Calculated properties

We ran SevenNet-0 (machine-learned potential) on rutile ZnF2 and found that its unit cell volume is 73.39 Å³ and its number of atoms in the cell is 6.
We ran PBEsol on monoclinic Al4Se3Po2 in C2/m and found that its unit cell volume (18 atoms) is 415.9 Å³ and its volume per atom is 23.11 Å³.